Computed values

* FeCo₅ (C2/m): r²SCAN states at the Fermi level 0.69 per eV per atom